Calculated properties

- galena (lead sulfide): DFT (PBE) unit cell volume (8 atoms) 215.3 Å³
- Ti3Ta3C4Si2 in P3m1: r2SCAN meta-GGA unit cell volume 149.3 Å³, number of formula units Z 1